{"formula": "InGaO₃ II", "case": "missing Ga atom (V_{Ga}), in the growth that favours it most", "xc": "r2SCAN with HSE06 band edges", "E_form (EF at midgap) [eV]": 6.41}
{"formula": "TiRu2O6", "sg": "P42/mnm", "xc": "r2SCAN meta-GGA", "heat of formation [eV atom⁻¹]": -1.86}
{"formula": "Zr5Si4", "sg": "R-3m", "xc": "DFT (PBEsol)", "volume per atom [A^3/atom]": 19.6}
{"formula": "Cs₄Rb₄ZnHgBi₄", "sg": "C2/m", "case": "at 1.5 GPa", "xc": "DFT (PBEsol)", "remark": "doubtful", "directionally averaged hole effective mass (harmonic mean) [m₀]": 0.931}
{"formula": "Na₂Mn₃Cl₈", "sg": "R-3m", "xc": "r2SCAN+U", "me* [m₀]": 3.00}
{"formula": "Ba₂CaO₃", "sg": "C2/c", "xc": "r2SCAN+D3(BJ)", "mean electronic dielectric constant ε∞": 3.708, "n_avg (long-wavelength limit, mean over directions)": 1.925}
{"formula": "Y₃GeO₅(OH)₃", "sg": "P2₁/m", "xc": "r2SCAN meta-GGA", "electron density-of-states effective mass [m₀]": 0.51, "effective density of states in the conduction band at room temperature [cm⁻³]": 9.1e+18, "energy of the next conduction band above the lowest one [eV]": 0.79, "effective mass of holes [m₀]": 2.2, "effective hole mass for density of states calculations [m₀]": 5.3, "effective valence band density of states (300 K) [cm⁻³]": 3e+20}
{"formula": "BaCu₂O₄", "sg": "I4₁/a", "xc": "r2SCAN meta-GGA", "Frohlich constant for electrons": 3.05, "polaronic binding energy of a conduction electron [meV]": 105, "effective longitudinal optical phonon frequency [meV]": 33}
{"formula": "PbHg₃Se₂Te₂", "sg": "Cm", "xc": "DFT-LDA", "volume per atom [A^3/atom]": 30.5}
{"formula": "Sc₃Fe₄Ge₄", "sg": "Immm", "xc": "r2SCAN meta-GGA", "net magnetic moment μ [μ_B/atom]": 0.00}
{"formula": "Nb2CuAl3", "sg": "P63/mmc", "xc": "HSE06 hybrid DFT", "N(E) within ~0.4 eV of EF [states/eV per atom]": 0.216, "polycrystalline shear modulus in the Voigt-Reuss-Hill approximation [GPa]": 121.7, "Young's modulus E in the Hill approximation [GPa]": 291.7, "elastic stiffness coefficient c11 [GPa]": 317.7, "elastic stiffness coefficient c12 [GPa]": 67.60, "elastic stiffness coefficient c13 [GPa]": 84.04}
{"formula": "CrSn₂F₆", "sg": "C2/c", "xc": "r2SCAN with spin–orbit coupling", "μ_orb of Cr (spins ∥ b) [μ_B]": -0.033}
{"formula": "ThIBr", "sg": "P3m1", "xc": "r2SCAN+rVV10", "quadrupole asymmetry parameter for bromine": 0.00}
{"formula": "Ba₂Au₆ZnSn", "sg": "C2/m", "xc": "r2SCAN meta-GGA", "46 component of the elastic stiffness tensor in Voigt notation [GPa]": -7.1}
{"formula": "Ba3Fe2TeO9", "sg": "P63mc", "case": "at 300 K", "xc": "r2SCAN+U", "cubic anharmonicity of the forces at classical thermal amplitudes as a percentage of the harmonic term": 16, "percentage of the inverse lifetime of heat-carrying phonons due to four-phonon collisions": 8, "wave-like tunneling share of κL in percent": 15}
{"formula": "Sc₂FeAl₈", "sg": "P4/mmm", "xc": "r2SCAN meta-GGA", "⟨V_Bader⟩(Sc) [Å³]": 11.5, "⟨V_Bader⟩(Fe) [Å³]": 30.2, "⟨V_Bader⟩(Al) [Å³]": 16.1}